Compound & Space group & Theory & Interband imaginary permittivity ε″ at 0.5 eV & Interband imaginary permittivity ε″ at 0.75 eV & Interband imaginary permittivity ε″ at 1 eV & Interband imaginary permittivity ε″ at 1.25 eV & Interband imaginary permittivity ε″ at 1.5 eV & Interband imaginary permittivity ε″ at 2 eV \\
\hline
Pd$_{5}$Cu$_{5}$Au$_{2}$ & C2/m, no. 12 & r2SCAN meta-GGA & 55 & 32 & 34 & 29 & 23 & 16 \\